Calculated properties

Br6KMn2Tl in No. 15
functional: r2SCAN+U+rVV10
Néel temperature: 7.7 K
mean-field estimate of the ordering temperature: 41 K
Curie–Weiss temperature: -44 K

O4RhRu in No. 109
functional: DFT-r2SCAN
remark: The state that began with all its spins parallel has lost its moments, and lies 21 meV per spin above this order in r2SCAN, which is far less than parallel spins do in the model. So its spins don't follow the model, and none of these values can be relied on
Néel temperature: 220 K
mean-field estimate of the ordering temperature: 309 K

F4MgNi in No. 109
functional: r2SCAN+U
Néel temperature: 15 K
mean-field estimate of the ordering temperature: 28 K
Curie–Weiss temperature: -37 K
magnon bandwidth: 7.6 meV
max. magnon speed: 2.4 km/s
spin-wave velocity along the slowest direction: 1.3 km/s

Ca3MnN3 in No. 63
functional: DFT-r2SCAN
Néel temperature: 77 K
mean-field estimate of the ordering temperature: 106 K
Curie–Weiss temperature: -129 K
magnon bandwidth: 32 meV
max. magnon speed: 18 km/s
experimental value: Ca3MnN3 (phase not stated): Néel temperature = 85 K

CrO6PtSb in No. 102
functional: r2SCAN+U
Néel temperature: 5.6 K
mean-field estimate of the ordering temperature: 8.9 K
Curie–Weiss temperature: -11 K
magnon bandwidth: 2.1 meV
max. magnon speed: 0.73 km/s
spin-wave velocity along the slowest direction: 0.54 km/s

CrO4Sb in No. 119
functional: r2SCAN+U
Néel temperature: 6.8 K
mean-field estimate of the ordering temperature: 17 K
Curie–Weiss temperature: 8.6 K

CrP2Se7Tl in No. 5
functional: r2SCAN+rVV10
Néel temperature: 12 K
mean-field estimate of the ordering temperature: 22 K
Curie–Weiss temperature: -25 K
magnon bandwidth: 5.7 meV
max. magnon speed: 3.1 km/s

Cu3O6P in No. 36
functional: DFT-r2SCAN
remark: Some of its fitted couplings may be false, so none of these values can be relied on
Néel temperature: 16 K
mean-field estimate of the ordering temperature: 25 K
Curie–Weiss temperature: 17 K
magnon bandwidth: 28 meV
max. magnon speed: 2.8 km/s
spin-wave velocity along the slowest direction: 1.1 km/s

Sr2CoWO6 in C2/m
functional: r2SCAN+U
Néel temperature: 26 K
mean-field estimate of the ordering temperature: 34 K
Curie–Weiss temperature: -35 K
magnon bandwidth: 5.9 meV
max. magnon speed: 4.2 km/s
experimental value: Sr(Co0.5W0.5)O3 (alloy, perovskite, I4/m): Néel temperature = 22 K

CaAgFeF6 in P42nm
functional: r2SCAN+U
Néel temperature: 3.4 K
mean-field estimate of the ordering temperature: 4.9 K
Curie–Weiss temperature: -7.0 K
magnon bandwidth: 0.65 meV
max. magnon speed: 0.33 km/s
spin-wave velocity along the slowest direction: 0.21 km/s

CaGd2O4 in No. 227
functional: DFT-r2SCAN
Néel temperature: 0.39 K
mean-field estimate of the ordering temperature: 8.1 K
Curie–Weiss temperature: -24 K
magnon bandwidth: 1.2 meV

AgCrS4Ti in No. 24
functional: DFT-r2SCAN
Néel temperature: 60 K
mean-field estimate of the ordering temperature: 115 K
Curie–Weiss temperature: 65 K
magnon bandwidth: 38 meV
max. magnon speed: 4.5 km/s
spin-wave velocity along the slowest direction: 2.3 km/s